{"formula": "Al₃AsInP₂Sb", "sg": "Amm2", "xc": "GFN1-xTB (tight binding)", "conventional cell volume [Å³]": 367.6, "number of atoms in the cell": 16}
{"formula": "ReSi₄W₇", "sg": "C2", "xc": "DFT (r2SCAN)", "conventional cell volume [Å³]": 343.0, "number of formula units Z": 2}
{"formula": "BiNbO4", "sg": "C2", "xc": "DFT (r2SCAN)", "unit-cell volume (12 atoms) [Å³]": 185.5}
{"formula": "ZnInPS", "sg": "R3m", "xc": "DFT (r2SCAN)", "conventional cell volume (hexagonal axes) [Å³]": 275.2, "number of formula units Z": 3, "volume per atom [Å³]": 22.93}
{"formula": "Br₆CsGeTb", "sg": "P312", "xc": "r²SCAN+rVV10", "unit-cell volume [Å³]": 357.7, "number of atoms in the cell": 9}
{"formula": "In₆N₅P", "sg": "Cm", "xc": "GFN1-xTB (tight binding)", "unit cell volume [Å³]": 452.7, "number of atoms in the cell": 24}
{"formula": "Ba₃HfO₉SnTi", "sg": "P3m1", "xc": "LDA+U", "volume of the unit cell [Å³]": 199.0, "number of atoms in the cell": 15, "volume per atom [Å³]": 13.26}
{"formula": "TiAl2", "sg": "P6/mmm", "xc": "DFT (LDA)", "unit-cell volume (3 atoms) [Å³]": 45.97}
{"formula": "Cd3SSeTe", "sg": "Cc", "xc": "DFT (PBE)", "unit cell volume (Z = 4) [Å³]": 731.0, "volume per atom [Å³]": 30.46}
{"formula": "InOSc₃", "sg": "Pm3̄m", "xc": "DFT (PBEsol)", "volume of the unit cell [Å³]": 84.76, "number of formula units Z": 1, "volume per atom [Å³]": 16.95}
{"formula": "cubic caesium tin bromide", "xc": "DFT (PBE)", "cell volume V [Å³]": 204.8, "number of atoms in the cell": 5}
{"formula": "CsYHgS3", "sg": "Cmcm", "xc": "vdW-DF-cx", "unit cell volume [Å³]": 660.3, "number of formula units Z": 4, "volume per atom [Å³]": 27.51}
{"formula": "AlP (aluminum monophosphide)", "sg": "P6̄m2", "xc": "DFT (r2SCAN)", "unit cell volume (Z = 1) [Å³]": 33.26}
{"formula": "F₇IrRb₃", "sg": "Cm", "xc": "DFT (r2SCAN)", "unit-cell volume (22 atoms) [Å³]": 414.7}
{"formula": "MnSnTi", "sg": "P321", "xc": "DFT (PBE)", "unit cell volume [Å³]": 153.5, "number of formula units Z": 3}
{"formula": "Li3ScAs2", "sg": "P-3m1", "xc": "DFT (r2SCAN)", "unit cell volume (Z = 1) [Å³]": 95.65}